{"compound": "ZnAu₂Hf", "space_group": "Fm3̄m, No. 225", "method": "r2SCAN", "magnetic moment per atom [μB/atom]": 0.00}
{"compound": "V3Sn", "space_group": "Pm-3n", "method": "r2SCAN", "magnetic moment per atom [μB/atom]": 0.00}
{"compound": "CrLi₃Cl₆", "space_group": "C2/m, No. 12", "method": "r2SCAN+U", "remark": "the magnetic order is undecided", "magnetic moment per atom [μB/atom]": 0.30}
{"compound": "PdLa", "space_group": "Pm3̄m, No. 221", "method": "PBE", "magnetic moment per atom [μB/atom]": 0.00}
{"compound": "CaI₂ (calcium iodide)", "space_group": "Pbca, No. 61", "method": "r2SCAN", "magnetic moment per atom [μB/atom]": 0.00}
{"compound": "Ba2Au", "space_group": "R-3m", "method": "r2SCAN", "magnetic moment per atom [μB/atom]": 0.00}
{"compound": "CaPa2N4", "space_group": "P2/m", "method": "r2SCAN", "magnetic moment per atom [μB/atom]": 0.00}
{"compound": "Be₂BO₃Br", "space_group": "C2, No. 5", "method": "r2SCAN+rVV10", "magnetic moment per atom [μB/atom]": 0.00}
{"compound": "Pd₃CaGe₂", "space_group": "Imma, No. 74", "method": "r2SCAN", "magnetic moment per atom [μB/atom]": 0.00}
{"compound": "Cu2InGaO4", "space_group": "R-3m", "method": "r2SCAN", "magnetic moment per atom [μB/atom]": 0.00}
{"compound": "Tl₂TeO₃ (thallium tellurite)", "space_group": "P6₃, No. 173", "method": "HSE06", "magnetic moment per atom [μB/atom]": 0.00}
{"compound": "Ba₂KNPo", "space_group": "Cmcm, No. 63", "method": "r2SCAN+rVV10", "magnetic moment per atom [μB/atom]": 0.00}